1. CaBi2PdO6 (R3), (01-12) surface, ending in O over O and 2 Bi, from the bulk band edges: DFT-HSE06 surface IP 5.41 eV
2. FePt₈Ga₂ (C2/m, monoclinic): DFT-r2SCAN Fe 3d partial density of states at the Fermi level per eV per Fe atom 0.69, Pt 5d partial density of states at the Fermi level per eV per Pt atom 0.73, Ga 4s partial density of states at the Fermi level per eV per Ga atom 0.071, Ga 4p partial density of states at the Fermi level per eV per Ga atom 0.21
3. SnGeTe₂ (R3m, rhombohedral): HSE06 + SOC intrinsic σ/τ at 300 K 0.87 ×10¹⁸ per Ω m s, intrinsic σ/τ at 600 K 3.7 ×10¹⁸ per Ω m s, intrinsic σ/τ at 900 K 8.1 ×10¹⁸ per Ω m s
4. Ba5V3O13 (P63/m): DFT-r2SCAN formation energy -3.02 eV per atom
5. PbS (P6₃/mmc, hexagonal): r2SCAN+rVV10 basal-plane hole effective mass 0.22 m0, hole effective mass along the c axis 0.046 m0; vs experimental value: PbS (Fm-3m): hole mass = 0.1 m_e; PbS (halite, Fm-3m): hole mass = 0.1 m_e (density-of-states)
6. ZnPSeS₂ (C2/m, monoclinic), sheet, 2-layer-thick film: HSE06+D3 calculated band gap 2.97 eV
7. Ba₂SrCu₃O₆ (C2/m, monoclinic), +1.6% (100) biaxial strain: DFT-PBEsol lowest q = 0 optical phonon frequency ν_opt (minus sign if imaginary) 101.7 cm^-1
8. K2PtTe2 (Immm): DFT-HSE06 calculated Eg (direct) 1.99 eV, calculated Eg^SOC 1.45 eV, calculated minimum direct band gap with spin-orbit coupling 1.88 eV
9. CaPtZnSi₂ (I-4m2, tetragonal): DFT-r2SCAN absolute value of the nuclear quadrupole coupling constant of zinc 4.11 MHz, highest pure quadrupole resonance frequency of zinc 1.23 MHz
10. V₂IrC (P6₃/mmc, hexagonal): DFT-r2SCAN V 3d electron count per atom (filled states) 3.9, normalized first moment of the occupied V 3d projected density of states about EF -2.90 eV, Ir 5d electron count per atom (filled states) 7.8, normalized first moment of the occupied Ir 5d projected density of states about EF -3.46 eV, C 2p electron count per atom (filled states) 3.3, normalized first moment of the occupied C 2p projected density of states about EF -4.79 eV
11. CuCrSnTe₄ (Imma, orthorhombic): r2SCAN+rVV10 stiffness matrix element C11 87.2 GPa, stiffness matrix element C12 41.2 GPa, stiffness matrix element C13 43.4 GPa, stiffness matrix element C22 88.5 GPa, stiffness matrix element C23 47.3 GPa, stiffness matrix element C33 87.1 GPa
12. Al₃AsS₃(010) (Cmc2₁, orthorhombic): r2SCAN+rVV10 surface IP 6.61 eV
13. Ba₃Pb(SO₄)₄ (Pm, monoclinic): DFT-r2SCAN NN S–O separation 1.46 Å, NN Ba–O separation 2.70 Å, NN Pb–O separation 2.70 Å
14. Ni9SnSb2 (P4/mmm): DFT-r2SCAN unscreened Drude plasma frequency ħω_p 3.35 eV, lowest principal unscreened plasma frequency 3.02 eV, lowest plasmon energy ħω_pl 16.69 eV, −Re(ε)/Im(ε) at a wavelength of 633 nm 0.57, solar absorptance at zero transmittance 39 %, T_lum (film thickness 10 nm) 28 %
15. TlPb₂NpO₈ (Cmmm, orthorhombic): DFT-r2SCAN N(EF) with SOC 0.16 per eV per atom
16. Ti₃As(001) (P4₂/n, tetragonal), Ti (out of TiAs) termination above As (out of TiAs) and Ti: DFT-r2SCAN surface energy σ 1.93 J/m^2